We ran PET-OMat-S (machine-learned potential) on PdPtNi6 [P4/mmm, #123] and found that its unit-cell volume (8 atoms) is 96.44 Å³.

When WTaAg2 [Imm2] is calculated with SevenNet-0 (machine-learned potential) (remark: doubtful: it relaxed to a cell whose proportions differ from the given one's by over 8%), the unit-cell volume is 137.3 Å³ and the number of atoms in the cell is 8.

When Ge2Te3 [C2, #5] is calculated with r2SCAN+rVV10, the unit cell volume is 676.0 Å³ and the number of formula units Z is 4.

When rock-salt hafnium nitride [Fm-3m, #225] is calculated with vdW-DF-cx, the volume of the unit cell is 91.76 Å³ and the number of atoms in the cell is 8.

When Li3In5O9 [Cm, #8] is calculated with DFT-r2SCAN, the cell volume (Z = 2) is 398.1 Å³.

We ran DFT (LDA) on K3LiO2 [Pn-3m] and found that its unit cell volume is 212.9 Å³ and its number of formula units Z is 2.

When Hf2Ti2IrCu [P4/mmm, #123] is calculated with DFT-r2SCAN, the unit cell volume is 101.4 Å³ and the number of atoms in the cell is 6.

When Ti4ZnSiC2 [P-6m2, #187] is calculated with DFT-PBEsol, the unit cell volume (8 atoms) is 103.9 Å³.

When ZrPbSiO6 [P2, #3] is calculated with SevenNet-0 (machine-learned potential), the cell volume is 194.9 Å³ and the number of atoms in the cell is 9.

We ran DFT-HSE06 on Ti5Ru [Cmmm] and found that its unit cell volume (12 atoms) is 194.0 Å³.

We ran DFT-PBE on NaBO2 [I-42d] and found that its unit-cell volume is 139.4 Å³, its number of atoms in the cell is 16 and its volume per atom is 8.710 Å³.

We ran DFT-r2SCAN on Na2Rh6Tl2Pb3 [P3m1, #156] and found that its volume of the unit cell is 251.9 Å³ and its number of atoms in the cell is 13.